{"formula": "Pd3Mo", "sg": "Pmmn, #59", "xc": "EAM (force field)", "unit-cell volume (Z = 2) [Å³]": 125.1, "volume per atom [Å³]": 15.64}
{"formula": "PbHg2S3", "sg": "P-3m1, #164", "xc": "DFT-PBEsol", "unit-cell volume [Å³]": 131.6, "number of formula units Z": 1, "volume per atom [Å³]": 21.93}
{"formula": "As4SO7", "sg": "P-1, #2", "xc": "r2SCAN+D3(BJ)", "unit-cell volume (24 atoms) [Å³]": 392.0}
{"formula": "SnZn3Ti2", "sg": "Cmcm, #63", "xc": "DFT-r2SCAN", "unit-cell volume [Å³]": 387.1, "number of formula units Z": 4}
{"formula": "AmK3As2S8", "sg": "C2/c, #15", "xc": "r2SCAN+rVV10", "unit-cell volume (56 atoms) [Å³]": 1517}
{"formula": "thallium hexafluoroaluminate", "sg": "I4/m, #87", "xc": "r2SCAN+rVV10", "unit-cell volume (20 atoms) [Å³]": 335.4}
{"formula": "NiLuLiSi", "sg": "F-43m, #216", "xc": "DFT (LDA)", "unit-cell volume (Z = 4) [Å³]": 215.7}
{"formula": "NaLi2Bi3S6", "sg": "C2/m", "xc": "DFT-PBE", "unit-cell volume [Å³]": 545.3, "number of atoms in the cell": 24}
{"formula": "Al3Pd4", "sg": "Immm, #71", "xc": "r2SCAN+D3(BJ)", "unit-cell volume [Å³]": 200.9, "number of atoms in the cell": 14, "volume per atom [Å³]": 14.35}
{"formula": "InPt2Sb", "sg": "Pbcm, #57", "xc": "DFT-r2SCAN", "unit-cell volume (16 atoms) [Å³]": 327.2}
{"formula": "Pu2UTl3Te6", "sg": "C2/m, #12", "xc": "r2SCAN+rVV10", "unit-cell volume [Å³]": 854.6, "number of atoms in the cell": 24}
{"formula": "MgY2Sc", "sg": "P4/mmm", "xc": "DFT-PBEsol", "remark": "doubtful: it relaxed to a cell whose proportions differ from the given one's by over 8%", "unit-cell volume (4 atoms) [Å³]": 108.6}
{"formula": "NbHf2C2N", "sg": "P3m1, #156", "xc": "DFT-PBE", "unit-cell volume [Å³]": 71.34, "number of atoms in the cell": 6, "volume per atom [Å³]": 11.89}
{"formula": "CaYIr2", "sg": "P4/mmm", "xc": "r2SCAN+rVV10", "unit-cell volume [Å³]": 77.83, "number of atoms in the cell": 4}
{"formula": "TiV2CN2", "sg": "P63/mmc", "xc": "DFT-r2SCAN", "unit-cell volume [Å³]": 108.0, "number of atoms in the cell": 12}
{"formula": "antiferrodistortive strontium titanium trioxide", "xc": "mBEEF", "unit-cell volume [Å³]": 240.4, "number of formula units Z": 4}